Pt3S8Ta2 (space group Pbam), hole carriers by r2SCAN+SOC (remark: The undoped crystal's own electrons and holes change the coefficient by 10 μV/K or more up to 10¹⁸ per cm³ at 600 K and up to 10¹⁹ at 900 K, and the second set's often at heavier doping and lower temperature too. Those values, of which some even have their sign reversed, hang on the gap, and on giving electrons and holes the same relaxation time. r2SCAN usually makes a gap too narrow) -> thermopower at 300 K for a doping level of 1e+18 cm⁻³ 553 μV K⁻¹, thermopower at 300 K for a doping level of 1e+19 cm⁻³ 355 μV K⁻¹, thermopower at 300 K for a doping level of 1e+20 cm⁻³ 159 μV K⁻¹, thermopower at 300 K for a doping level of 1e+21 cm⁻³ 37 μV K⁻¹
Cd2GeP4Si (space group I-4), conduction electrons by r2SCAN+SOC -> thermopower at 300 K for a doping level of 1e+18 cm⁻³ -450 μV K⁻¹, thermopower at 300 K for a doping level of 1e+19 cm⁻³ -266 μV K⁻¹, thermopower at 300 K for a doping level of 1e+20 cm⁻³ -138 μV K⁻¹, thermopower at 300 K for a doping level of 1e+21 cm⁻³ -44 μV K⁻¹
AgMg2GaS4 (space group I-42m), holes by r2SCAN+SOC -> thermopower at 300 K for a doping level of 1e+18 cm⁻³ 725 μV K⁻¹, thermopower at 300 K for a doping level of 1e+19 cm⁻³ 527 μV K⁻¹, thermopower at 300 K for a doping level of 1e+20 cm⁻³ 331 μV K⁻¹, thermopower at 300 K for a doping level of 1e+21 cm⁻³ 151 μV K⁻¹
Ba3Bi2O6 (space group I4/mmm), conduction electrons by r2SCAN+SOC (remark: The undoped crystal's own electrons and holes change the coefficient by 10 μV/K or more up to 10¹⁸ per cm³ at 600 K and up to 10¹⁹ at 900 K, and the second set's often at heavier doping and lower temperature too. Those values, of which some even have their sign reversed, hang on the gap, and on giving electrons and holes the same relaxation time. r2SCAN usually makes a gap too narrow. HSE06 gives these bands a gap of 1.00 eV) -> thermopower at 300 K for a doping level of 1e+18 cm⁻³ -615 μV K⁻¹, thermopower at 300 K for a doping level of 1e+19 cm⁻³ -417 μV K⁻¹, thermopower at 300 K for a doping level of 1e+20 cm⁻³ -222 μV K⁻¹, thermopower at 300 K for a doping level of 1e+21 cm⁻³ -44 μV K⁻¹
I2K4O9 (space group P63/mmc), conduction electrons by r2SCAN+SOC -> thermopower at 300 K for a doping level of 1e+18 cm⁻³ -451 μV K⁻¹, thermopower at 300 K for a doping level of 1e+19 cm⁻³ -256 μV K⁻¹, thermopower at 300 K for a doping level of 1e+20 cm⁻³ -92 μV K⁻¹, thermopower at 300 K for a doping level of 1e+21 cm⁻³ -20 μV K⁻¹
Cl4NRe (space group I4), hole carriers by r2SCAN+SOC (remark: The undoped crystal's own electrons and holes change the coefficient by 10 μV/K or more up to 10¹⁹ per cm³ at 900 K, and the second set's often at heavier doping and lower temperature too. Those values hang on the gap, and on giving electrons and holes the same relaxation time. r2SCAN usually makes a gap too narrow. HSE06 gives these bands a gap of 1.87 eV) -> thermopower at 300 K for a doping level of 1e+18 cm⁻³ 718 μV K⁻¹, thermopower at 300 K for a doping level of 1e+19 cm⁻³ 520 μV K⁻¹, thermopower at 300 K for a doping level of 1e+20 cm⁻³ 326 μV K⁻¹, thermopower at 300 K for a doping level of 1e+21 cm⁻³ 161 μV K⁻¹
Nb2Rh2GaSb (space group I-42d), electrons by r2SCAN+SOC (remark: The undoped crystal's own electrons and holes change the coefficient by 10 μV/K or more up to 10¹⁸ per cm³ at 600 K and up to 10¹⁹ at 900 K, and the second set's often at heavier doping and lower temperature too. Those values hang on the gap, and on giving electrons and holes the same relaxation time. HSE06 gives these bands a gap of 0.91 eV) -> thermopower at 300 K for a doping level of 1e+18 cm⁻³ -417 μV K⁻¹, thermopower at 300 K for a doping level of 1e+19 cm⁻³ -235 μV K⁻¹, thermopower at 300 K for a doping level of 1e+20 cm⁻³ -93 μV K⁻¹, thermopower at 300 K for a doping level of 1e+21 cm⁻³ -23 μV K⁻¹
GePtSr (space group P213), hole carriers by HSE06+SOC -> thermopower at 300 K for a doping level of 1e+18 cm⁻³ 6 μV K⁻¹, thermopower at 300 K for a doping level of 1e+19 cm⁻³ 6 μV K⁻¹, thermopower at 300 K for a doping level of 1e+20 cm⁻³ 7 μV K⁻¹, thermopower at 300 K for a doping level of 1e+21 cm⁻³ 7 μV K⁻¹
Mg2Pt3O8 (space group C2/m), holes by HSE06+SOC -> thermopower at 300 K for a doping level of 1e+18 cm⁻³ 642 μV K⁻¹, thermopower at 300 K for a doping level of 1e+19 cm⁻³ 445 μV K⁻¹, thermopower at 300 K for a doping level of 1e+20 cm⁻³ 255 μV K⁻¹, thermopower at 300 K for a doping level of 1e+21 cm⁻³ 90 μV K⁻¹
Br3GeRb (space group Pna21), conduction electrons by r2SCAN+SOC -> thermopower at 300 K for a doping level of 1e+18 cm⁻³ -446 μV K⁻¹, thermopower at 300 K for a doping level of 1e+19 cm⁻³ -259 μV K⁻¹, thermopower at 300 K for a doping level of 1e+20 cm⁻³ -130 μV K⁻¹, thermopower at 300 K for a doping level of 1e+21 cm⁻³ -63 μV K⁻¹
ClLiO4 (space group Pnma), hole carriers by r2SCAN+SOC -> thermopower at 300 K for a doping level of 1e+18 cm⁻³ 719 μV K⁻¹, thermopower at 300 K for a doping level of 1e+19 cm⁻³ 521 μV K⁻¹, thermopower at 300 K for a doping level of 1e+20 cm⁻³ 324 μV K⁻¹, thermopower at 300 K for a doping level of 1e+21 cm⁻³ 140 μV K⁻¹
CdGaPS (space group R3m), holes by r2SCAN+SOC -> thermopower at 300 K for a doping level of 1e+18 cm⁻³ 495 μV K⁻¹, thermopower at 300 K for a doping level of 1e+19 cm⁻³ 305 μV K⁻¹, thermopower at 300 K for a doping level of 1e+20 cm⁻³ 140 μV K⁻¹, thermopower at 300 K for a doping level of 1e+21 cm⁻³ 41 μV K⁻¹
GaSiTe (space group R-3m), holes by HSE06+SOC -> thermopower at 300 K for a doping level of 1e+18 cm⁻³ 356 μV K⁻¹, thermopower at 300 K for a doping level of 1e+19 cm⁻³ 172 μV K⁻¹, thermopower at 300 K for a doping level of 1e+20 cm⁻³ 53 μV K⁻¹
BaAuTeF (space group P4/nmm), electrons by r2SCAN+SOC (remark: The undoped crystal's own electrons and holes change the coefficient by 10 μV/K or more up to 10¹⁸ per cm³ at 900 K, and the second set's often at heavier doping and lower temperature too. Those values hang on the gap, and on giving electrons and holes the same relaxation time. r2SCAN usually makes a gap too narrow. HSE06 gives these bands a gap of 1.33 eV) -> thermopower at 300 K for a doping level of 1e+18 cm⁻³ -438 μV K⁻¹, thermopower at 300 K for a doping level of 1e+19 cm⁻³ -245 μV K⁻¹, thermopower at 300 K for a doping level of 1e+20 cm⁻³ -87 μV K⁻¹
GeRb2Se3 (space group C2/m), hole carriers by r2SCAN+SOC -> thermopower at 300 K for a doping level of 1e+18 cm⁻³ 634 μV K⁻¹, thermopower at 300 K for a doping level of 1e+19 cm⁻³ 437 μV K⁻¹, thermopower at 300 K for a doping level of 1e+20 cm⁻³ 251 μV K⁻¹, thermopower at 300 K for a doping level of 1e+21 cm⁻³ 104 μV K⁻¹
C (space group R-3m), holes by HSE06+SOC -> thermopower at 300 K for a doping level of 1e+18 cm⁻³ -3 μV K⁻¹, thermopower at 300 K for a doping level of 1e+19 cm⁻³ 8 μV K⁻¹, thermopower at 300 K for a doping level of 1e+20 cm⁻³ 55 μV K⁻¹